{"compound": "K2NiCl5", "space_group": "I4mm", "method": "r2SCAN+U+rVV10", "other spins edge below the valence band top [eV]": 0.13, "other spins edge above the conduction band bottom [eV]": 1.47}
{"compound": "Na2MnGeF6", "space_group": "R3", "method": "r2SCAN+U", "other spins edge below the valence band top [eV]": 0.92, "other spins edge above the conduction band bottom [eV]": 0.29}
{"compound": "NiTa2O6", "space_group": "P321", "method": "r2SCAN+U", "other spins edge below the valence band top [eV]": 0.22, "other spins edge above the conduction band bottom [eV]": 0.01}
{"compound": "LuVF6", "space_group": "C2/m", "method": "r2SCAN+U", "other spins edge below the valence band top [eV]": 2.67, "other spins edge above the conduction band bottom [eV]": 1.24}
{"compound": "C8H11Cl3CuN4O3", "space_group": "P-1", "method": "r2SCAN+rVV10", "other spins edge below the valence band top [eV]": 0.19, "other spins edge above the conduction band bottom [eV]": 0.84}
{"compound": "ZnMn3Nb2O9", "space_group": "P3c1", "method": "r2SCAN+U", "other spins edge below the valence band top [eV]": 0.32, "other spins edge above the conduction band bottom [eV]": 0.16}
{"compound": "BaAgZnF6", "space_group": "C2", "method": "r²SCAN", "other spins edge below the valence band top [eV]": 0.20, "other spins edge above the conduction band bottom [eV]": 3.43}
{"compound": "BaCa2AgF8", "space_group": "P-1", "method": "r²SCAN", "other spins edge below the valence band top [eV]": 0.16, "other spins edge above the conduction band bottom [eV]": 4.12}
{"compound": "InGaUCl6", "space_group": "P-31c", "method": "r2SCAN+U", "other spins edge below the valence band top [eV]": 0.50, "other spins edge above the conduction band bottom [eV]": 0.92}
{"compound": "KU(BO3)2", "space_group": "R-3", "method": "r2SCAN+U", "other spins edge below the valence band top [eV]": 0.83, "other spins edge above the conduction band bottom [eV]": 0.48}
{"compound": "EuH2SiO4", "space_group": "I-42d", "method": "r²SCAN", "other spins edge below the valence band top [eV]": 5.27, "other spins edge above the conduction band bottom [eV]": 0.26}
{"compound": "Cu2GaF6", "space_group": "Pnnm", "method": "r2SCAN+U", "other spins edge below the valence band top [eV]": 1.99, "other spins edge above the conduction band bottom [eV]": 1.56}
{"compound": "Ba20Ru11IrO48", "space_group": "Pm", "method": "r²SCAN", "other spins edge below the valence band top [eV]": 0.01, "other spins edge above the conduction band bottom [eV]": 0.06}
{"compound": "NaPbMnCl6", "space_group": "C2", "method": "r2SCAN+U+rVV10", "other spins edge below the valence band top [eV]": 0.18, "other spins edge above the conduction band bottom [eV]": 2.67}
{"compound": "C20H14MnO10", "space_group": "P-1", "method": "r2SCAN+rVV10", "other spins edge below the valence band top [eV]": 2.02, "other spins edge above the conduction band bottom [eV]": 0.03}
{"compound": "CeMoBO6", "space_group": "P21/c", "method": "r2SCAN+U", "other spins edge below the valence band top [eV]": 2.55, "other spins edge above the conduction band bottom [eV]": 0.04}
{"compound": "CaZn3V4O12", "space_group": "P-1", "method": "r2SCAN+U", "other spins edge below the valence band top [eV]": 1.22, "other spins edge above the conduction band bottom [eV]": 0.41}
{"compound": "NaGdFeH6", "space_group": "F-43m", "method": "r²SCAN", "other spins edge below the valence band top [eV]": 0.06, "other spins edge above the conduction band bottom [eV]": 0.07}
{"compound": "Na3AmCl6", "space_group": "R3", "method": "r2SCAN+rVV10", "other spins edge below the valence band top [eV]": 1.64, "other spins edge above the conduction band bottom [eV]": 2.56}
{"compound": "SrV(PO4)2", "space_group": "P-1", "method": "r2SCAN+U", "other spins edge below the valence band top [eV]": 0.43, "other spins edge above the conduction band bottom [eV]": 0.78}
{"compound": "Na3PaNp2N6", "space_group": "C2/m", "method": "r²SCAN", "other spins edge below the valence band top [eV]": 0.39, "other spins edge above the conduction band bottom [eV]": 0.49}
{"compound": "Mn3Ti3Sb2O16", "space_group": "P1", "method": "r2SCAN+U", "other spins edge below the valence band top [eV]": 1.40, "other spins edge above the conduction band bottom [eV]": 0.76}
{"compound": "Ra2AgCl6", "space_group": "P2_1/c", "method": "r2SCAN+rVV10", "other spins edge below the valence band top [eV]": 0.25, "other spins edge above the conduction band bottom [eV]": 4.15}
{"compound": "Fr3(SO4)2", "space_group": "C2/m", "method": "r²SCAN", "other spins edge below the valence band top [eV]": 0.25, "other spins edge above the conduction band bottom [eV]": 5.26}
{"compound": "elpasolite Cs2NaUCl6", "method": "r2SCAN+U", "other spins edge below the valence band top [eV]": 3.36, "other spins edge above the conduction band bottom [eV]": 0.18}
{"compound": "CdCr2Se4 spinel", "method": "r²SCAN", "other spins edge below the valence band top [eV]": 0.11, "other spins edge above the conduction band bottom [eV]": 0.09}
{"compound": "CsNaPaS3", "space_group": "P2_1/m", "method": "r2SCAN+rVV10", "other spins edge below the valence band top [eV]": 2.21, "other spins edge above the conduction band bottom [eV]": 0.35}
{"compound": "C10H16Cl4CoN6O2", "space_group": "C2/c", "method": "r2SCAN+rVV10", "other spins edge below the valence band top [eV]": 0.84, "other spins edge above the conduction band bottom [eV]": 0.18}
{"compound": "spinel ZnCr2Se4", "method": "r²SCAN", "other spins edge below the valence band top [eV]": 0.09, "other spins edge above the conduction band bottom [eV]": 0.24}